compound	symmetry	system	functional	calculated band gap [eV]	experimental value
C$_{13}$H$_{14}$O$_{3}$S$_{2}$	P2$_{1}$, no. 4	-	r2SCAN+rVV10	3.5	-
K$_{2}$Sn$_{2}$S$_{5}$	C2/c, no. 15	geometry from r2SCAN plus rVV10 nonlocal correlation	G0W0 from r2SCAN, plus r2SCAN's shift by spin-orbit coupling	2.8	band gap 2.36 eV (monoclinic)